Computed values

Compound & Symmetry & Case & Functional & Result & measured \\
\hline
CsYbS2 & R-3m & at 300 K & r²SCAN+rVV10 & median phonon mean free path for heat conduction 32 nm; median v$_{g}$ of heat-carrying phonons 1.6 km/s; median phonon lifetime (heat-carrying modes) 18 ps & - \\
D019 Fe$_{3}$Ge (21$\bar{3}$0) & P6$_{3}$/mmc & - & r²SCAN & work function 4.35 eV & - \\
hexagonal intermetallic PrCuCd & P$\bar{6}$2m & - & r²SCAN & formation enthalpy -0.28 eV per atom & - \\
delafossite CuInO2 & R-3m & C on O's site, in the growth that favours it most & r²SCAN with HSE06 band edges & defect formation energy at the valence band maximum (q = -2) 9.73 eV & - \\
trigonal cesium lithium osmium chloride (CsLiOsCl$_{6}$) & P312 & - & HSE & calculated bandgap 1.54 eV & - \\
orthorhombic NbO$_{3}$Sr & - & - & r²SCAN & mean Bader basin volume V$_{Bader}$ of Sr 16.3 Å³; mean Bader basin volume V$_{Bader}$ of Nb 9.8 Å³; mean Bader basin volume V$_{Bader}$ of O 13.1 Å³ & - \\
hexagonal calcium indium germanide (Ca$_{3}$In$_{4}$Ge$_{2}$) & P$\bar{6}$2m & - & r²SCAN & average interband contribution to Im(ε) in the 800–2500 nm range 27 & - \\
cadmium silicon phosphide chalcopyrite & - & - & AM05 & unit cell dimension a 5.644 angstrom; unit cell dimension c 10.531 angstrom & a = 5.678, c = 10.423 Å (tetragonal) \\
monoclinic C$_{3}$HF$_{6}$KO$_{4}$S$_{2}$ & C2/c & - & r²SCAN+rVV10 & ΔE$_{hull}$ 313 meV per atom; E$_{coh}$ per atom 4.25 eV per atom; crystallographic density D$_{x}$ 2.39 g cm⁻³ & - \\
monoclinic potassium silver zirconium telluride (KAgZrTe$_{3}$) & P2$_{1}$/m & - & AMSET without the carriers' screening of phonons (r²SCAN's bands fitted to HSE06's, with spin-orbit coupling) & n-type carrier mobility at 600 K computed with AMSET 14 cm²/Vs; (S²σ)_max (n-type, T = 600 K, AMSET) 4.7 μW/(cm K²); Seebeck coefficient calculated with AMSET at 600 K and an electron concentration of 10¹⁹ cm⁻³ -340 μV K⁻¹; maximum n-type thermoelectric figure of merit at 600 K for an assumed κ$_{L}$ 0.24; AMSET electron mobility along the second-best axis at 600 K 11 cm²/Vs; inverse electron lifetime due to polar phonons in the impurity-free crystal at 600 K 201.7 per ps & - \\
trigonal lithium yttrium copper phosphide (LiYCu$_{2}$P$_{2}$) & P$\bar{3}$m1 & - & r²SCAN & PDOS(E$_{F}$) of yttrium 4d orbitals per eV per atom of Y 0.12; PDOS(E$_{F}$) of copper 3d orbitals per eV per atom of Cu 0.025; PDOS(E$_{F}$) of phosphorus 3p orbitals per eV per atom of P 0.055 & - \\
orthorhombic BiGa$_{2}$O$_{8}$Sb & Immm & - & MS1 & formation enthalpy -1.46 eV per atom & - \\
trigonal MgBr$_{2}$ (magnesium bromide) & P$\bar{3}$m1 & temperature: 300 & Boltzmann equation in r²SCAN+rVV10 & BTE-calculated mean phonon thermal conductivity κ$_{ph}$ at 300 K using the r²SCAN functional 4.45 W/(m K); lowest principal lattice thermal conductivity at 300 K from the phonon Boltzmann equation with r2SCAN force constants 0.95 W/(m K); lattice thermal conductivity anisotropy κ$_{max}$/κ$_{min}$ at 300 K (dispersion-corrected r2SCAN) 6.5; mean phonon Γ/ω (r2SCAN+vdW, 300 K) 4.2 %; proportion of κ$_{L}$ due to wave-like phonon tunnelling at 300 K (Boltzmann equation, r2SCAN) 2.00 % & - \\
hexagonal Ba$_{5}$Br$_{2}$O$_{9}$Ru$_{2}$ & P6$_{3}$/mmc & - & r²SCAN and HSE06 & highest polar longitudinal optical phonon frequency 758 1/cm & - \\
Li2TiF6 & P-31m & neutral Li vacancy, 27-atom cell & TASK & net μ$_{spin}$ per cell 1.001 Bohr magnetons; maximum local spin moment 0.154 Bohr magnetons & - \\
monoclinic LiPo$_{2}$Sb & C2/c & - & r²SCAN+rVV10 & imaginary part of the interband dielectric function at 0.5 eV 33; imaginary part of the interband dielectric function at 0.75 eV 33; imaginary part of the interband dielectric function at 1 eV 36; imaginary part of the interband dielectric function at 1.25 eV 35; imaginary part of the interband dielectric function at 1.5 eV 26; imaginary part of the interband dielectric function at 2 eV 36 & - \\
tetragonal lithium magnesium aluminum telluride (LiMg$_{2}$AlTe$_{4}$) & I$\bar{4}$2m & at 1.5 GPa & r²SCAN & lowest zone-center optical phonon frequency (negative if imaginary) 52.33 1/cm; average electronic part of the relative permittivity 5.268; direction-averaged n(0) 2.295; Δn (n$_{e}$ − n$_{o}$) 0.025 & - \\
Tl3CeY2Se6 & C2/m & - & r²SCAN+rVV10 & NN Y–Se separation 2.87 angstrom; NN Ce–Se separation 2.96 angstrom; NN Tl–Se separation 3.26 angstrom & - \\
Cs4FeSbCl12 & P4/mmm & - & r²SCAN+U+rVV10 & formation enthalpy -1.64 eV per atom & - \\
tetragonal intermetallic HfFeGa$_{5}$ & P4/mmm & -3.6% [100] uniaxial strain & HSE12s & lowest zone-center optical phonon frequency (negative if imaginary) 98.80 1/cm & - \\
cubic strontium gold silicide (Sr$_{2}$Au$_{6}$Si) & Fm$\bar{3}$m & - & r²SCAN & DOS at E$_{F}$ 0.33 per eV per atom & - \\
rhombohedral magnesium rhodium fluoride (MgRhF$_{6}$) & R$\bar{3}$ & - & GW (G0W0 from r²SCAN) & VBM splitting between the two spin channels 0.37 eV; quasi-particle pole strength at the valence band top 0.69; quasiparticle weight at the conduction band minimum 0.71 & - \\
tetragonal francium plutonium oxide (Fr$_{2}$PuO$_{4}$) & I4/mmm & - & r²SCAN & effective mass of electrons 3.70 m₀ & - \\
monoclinic barium bismuth phosphide (Ba$_{8}$BiP$_{4}$) & C2/m & - & r²SCAN+rVV10 & net spin moment 0.07 μ_B/atom & - \\